DFT results

r²SCAN+U gives MgV4O9 in P4/n (remark: without LO-TO splitting) a highest zone-center phonon of 1015 cm-1.

r²SCAN+rVV10 gives rhombohedral Ge₄As₂Te₇(0001) covered by cubic Mo₃Si(111) (remark: this method failed a lab check: work of separation) a work of separation of 2.73 J/m².

DFT-r2SCAN gives La3PtSi2 in Pnma a volume of 26.9 Å³/atom.

r²SCAN+rVV10 gives TeSe2 in R-3m a hole mass (in the ab plane) of 0.65 m_e and a hole mass (along c) of 0.52 m_e.

the study of doping limits (r²SCAN, against HSE06's band edges) predicts that LiAlC in F-43m has a p-type doping limit above the valence-band top of 0.59 eV and a n-type doping limit below the conduction-band bottom of -0.31 eV.

DFT-r2SCAN predicts that Ba5PtN in C2/c has an electrons per atom (filled shells, Ba 5p) of 6.0, a band centre from the Fermi level (filled shells, Ba 5p) of -14.21 eV, an electrons per atom (filled shells, Pt 5d) of 9.6, a band centre from the Fermi level (filled shells, Pt 5d) of -2.88 eV, an electrons per atom (filled shells, N 2p) of 4.7 and a band centre from the Fermi level (filled shells, N 2p) of -1.88 eV.

DFT-r2SCAN predicts that Ta₅RhIr₄ in No. 123 has a field gradient Vzz (Rh) of 2.32 ×10²¹ V/m² and a field gradient's asymmetry (Rh) of 0.00.

r²SCAN with HSE06 band edges gives Ca vacancy in Sr2CaO3 in P-3m1 an emission width at 300 K (electron capture at charge -1) of 0.57 eV.

r²SCAN+rVV10 gives a-AsSe₂S₂ (remark: a learned potential made the glass; this method failed its lab check; its conductivities tend to be low) a Allen-Feldman thermal conductivity at 300 K of 0.134 W/(m K) and a thermal diffusivity at 300 K of 0.0998 mm²/s.

DFT-r2SCAN gives La3WO6(BO3) in P63 a powder d of 0.50 pm/V, a largest d with pump and harmonic polarised alike of 0.81 pm/V and a Miller ratio of 0.015 pm/V.

DFT-r2SCAN predicts that MgPbP2O8 in C2/m (on the lattice of MgSnP2O8) has a computed smallest direct gap of 1.841 eV.

DFT-r2SCAN gives Ca2Cu(PO4)2 in P-1 a magnetic moment of 0.08 μB/atom.

r²SCAN shifted to the HSE06 gap predicts that BaNiUS₄ in No. 2 has a computed onset above band gap of 0.17 eV, an onset of direct absorption at 10 per μm of 1.66 eV, a direct absorption at 589 nm of 33 per μm and an efficiency of an ideal solar cell 0.5 μm thick by direct absorption of 26.0 %.

DFT-r2SCAN gives sodium hexafluoroiridate(IV) in No. 136 an electron effective mass of 36.00 m_e.

DFT-r2SCAN predicts that CdZnS₂ in No. 33 has an electronic permittivity of 5.42, an ionic permittivity of 3.41, a refractive index of 2.33, a birefringence of 0.029, a reflectance below the gap of 0.159 and an electronic polarisability of 12.7 Å³ per formula unit.

DFT-r2SCAN gives Al₆GaP₃As₄ in No. 160 (remark: without LO-TO splitting) a highest zone-center phonon of 461 cm-1.